Simulation summary

InSb2S4Cl (space group C2/m), holes; HSE06 with spin–orbit coupling; highest power factor over relaxation time (300 K): 8.2 ×10¹⁰ W/(m K² s); highest power factor over relaxation time (600 K): 21 ×10¹⁰ W/(m K² s); highest power factor over relaxation time (900 K): 33 ×10¹⁰ W/(m K² s)
Pt(001)–ZrO2(001) (tetragonal zirconia type) interface; r2SCAN+rVV10 (remark: this method failed a lab check: a work of adhesion's change between two substrates); work of separation: 1.32 J/m²; work of adhesion (at most twice the metal's surface energy): 1.32 J/m²; contact angle: 118 degrees
H5NCl2 (space group Imm2), at 8 GPa; rVV10; lowest optical phonon at the zone centre (negative if imaginary): 147.2 cm⁻¹
CaY2F8 (space group P4/mmm); r2SCAN; energy above hull: 80 meV/atom; cohesive energy: 5.92 eV/atom; density: 3.88 g/cm³
CuMo2O6 (space group Amm2); r2SCAN+U; calculated band gap: 0.0 eV
Cr3Pd (space group Pm-3n); r2SCAN+SOC (remark: doubtful); density of states within about 0.2 eV of the Fermi level: 1.405 states/eV per atom
Ti3N2 (space group R-3c); r2SCAN; reflectance (450 nm): 43 %; reflectance (550 nm): 51 %; reflectance (633 nm): 51 %; reflectance (650 nm): 50 %
La3YAl8 (space group P3m1); PBEsol; calculated band gap: 0.0 eV
Mg6Ga5N (space group R-3c); r2SCAN; resistivity times mean free path along worst axis: 32.1 ×10⁻¹⁶ Ω m²
junction between Al0.5625In0.4375As and GaSb0.625P0.375, coherently strained to (001)-oriented AlAs0.625Sb0.375; HSE06 with spin–orbit coupling; electron barrier from the first layer into the second: 0.169 eV; hole barrier from the first layer into the second: -0.713 eV; calculated first layer's gap: 1.584 eV; calculated second layer's gap: 1.039 eV
Ag2BiSbS4 (space group Imma), S-site vacancy, site multiplicity 8, Wyckoff letter h, frac. coords 0 0.0 0.75; HSE06 (remark: further charges may be stable; By its imaginary polar vibration the perfect crystal would distort at 0 K, and these numbers are for the undistorted form); transition level above valence band (+2/0): 0.48 eV; transition level below conduction band (+2/0): 0.53 eV
HfIr3/4H-SiC(000-1) interface; r2SCAN; interface energy: 1.23 J/m²
Nb2Pd2Pt (space group Immm); r2SCAN; colour CIELAB (L*): 78; colour CIELAB (a*): 2; colour CIELAB (b*): 1; colour CIELAB (C*): 2
cubic perovskite barium iridate; r2SCAN0; formation energy: -1.7 eV/atom
NaCaBiBr6 (space group P-31c); r2SCAN shifted to the HSE06 gap with spin–orbit coupling; onset of direct absorption at 1 per μm: 3.42 eV; calculated onset above band gap: 0.06 eV; onset of direct absorption at 10 per μm: 3.42 eV; direct absorption at 589 nm: 0.00 per μm; efficiency of an ideal solar cell 0.5 μm thick by direct absorption: 1.6 %
Sc6GeAs3S2 (space group C2/m); r2SCAN; plasma frequency: 3.30 eV; rms Fermi velocity: 6.32 ×10⁵ m/s; resistivity times mean free path: 30.4 ×10⁻¹⁶ Ω m²; lowest plasma frequency: 2.90 eV; highest plasma frequency: 3.57 eV; resistivity times mean free path along best axis: 26.5 ×10⁻¹⁶ Ω m²
BiCuGe2O6 (space group C2/c); r2SCAN; electron effective mass: 0.82 m_e
Mo3Se4S2 (space group P3m1); r2SCAN and r2SCAN+rVV10; refractive indices for light polarised (across c): 3.897; refractive indices for light polarised (along c): 2.366
SrGa4O7 (space group C2/c), at T = 300 K; r2SCAN; median free path (heat carriers): 37 nm; median speed (heat carriers): 2.6 km/s; median lifetime (heat carriers): 12 ps
ordered ZnTe0.5S0.5 (space group Cm), S-site vacancy, at (0.92, 0, 0.28) on Wyckoff site 2a, growth optimized to form this defect; r2SCAN with HSE06 band edges (remark: further charges may be stable); formation energy with Fermi level at valence band top (charge +2): 0.14 eV; formation energy with Fermi level at valence band top (charge 0): 1.86 eV; formation energy with Fermi level at valence band top (charge -1): 3.44 eV; formation energy with Fermi level at valence band top (charge -2): 4.82 eV; formation energy with Fermi level at valence band top (charge -3): 7.61 eV
InGaS2 (space group P21/m), (100) surface, 12.7 Å film; TASK; surface electron affinity: 3.4 eV
Sc4CuGa3 (space group Pmm2); r2SCAN; resistivity times mean free path along worst axis: 38.1 ×10⁻¹⁶ Ω m²; spin polarisation of current: 8 %
Fe4GaGe3 (space group R3); r2SCAN; electrons per atom (filled shells, Fe 3d): 6.9; band centre from the Fermi level (filled shells, Fe 3d): -2.59 eV; electrons per atom (filled shells, Ga 4s): 1.2; band centre from the Fermi level (filled shells, Ga 4s): -7.19 eV; electrons per atom (filled shells, Ga 4p): 2.4; band centre from the Fermi level (filled shells, Ga 4p): -4.63 eV
ZnRe2O8 (zinc perrhenate) (space group P-3m1), nanosheet, 2-layer slab; rev-vdW-DF2; surface ionization energy: 9.0 eV